Calculated properties

SevenNet-l3i5 (machine-learned potential) predicts that hexagonal ZnSe has a unit cell volume (4 atoms) of 94.90 Å³.
HSE gives CdO (P42/mnm) a unit cell volume of 136.6 Å³, a number of formula units Z of 4 and a volume per atom of 17.07 Å³.
AM05 gives Sc2Si2S7 (C2/m) a unit cell volume (Z = 2) of 482.4 Å³.
r²SCAN predicts that LaRu2C2 (Fddd) has a unit cell volume (Z = 8) of 564.4 Å³.
GGA-PBEsol predicts that Zr8Se3S (Imm2) has a unit cell volume of 499.0 Å³ and a number of formula units Z of 2.
PBE+D3(BJ) predicts that Ga4N3P (P3m1) (remark: doubtful: the cell may not be fully relaxed) has a unit cell volume of 285.6 Å³, a number of formula units Z of 2 and a volume per atom of 17.85 Å³.
r²SCAN predicts that AgCo3CrSe5 (Cm) has a unit cell volume of 441.8 Å³ and a number of atoms in the cell of 20.
r²SCAN gives YNiZn (P-62m) a unit cell volume of 158.6 Å³ and a number of atoms in the cell of 9.
PET-OMAD-S+D3(BJ) (machine-learned potential) predicts that Ag3VS3Se (R3m) has a unit cell volume (hexagonal axes) of 578.6 Å³ and a number of atoms in the cell of 24.
PET-MAD-S 1.6+D3(BJ) (machine-learned potential) predicts that K4BeAs2 (R-3m) has a unit cell volume (hexagonal axes) of 692.9 Å³, a number of atoms in the cell of 21 and a volume per atom of 33.00 Å³.
r²SCAN predicts that Zr2Sb2H (P-4m2) has a unit cell volume (Z = 1) of 96.65 Å³.
GGA-PBE predicts that InGa2Al2Sb5 (Cm) has a unit cell volume of 625.9 Å³ and a number of formula units Z of 2.
PBE+D3(BJ) predicts that BiSbS3 (R3m) has a unit cell volume (hexagonal axes, 15 atoms) of 367.8 Å³.
revPBE gives ErPdSb (F-43m) a unit cell volume (12 atoms) of 288.2 Å³.
r2SCAN+rVV10 predicts that Na2BiAs (P21/c) has a unit cell volume of 434.9 Å³ and a number of formula units Z of 4.
MS1 gives CuAu-ordered InCuS2 a unit cell volume (Z = 1) of 85.63 Å³ and a volume per atom of 21.41 Å³.